Computed values

zinc-blende MnSe (space group F-43m) by r²SCAN → net moment 0.00 μB per formula unit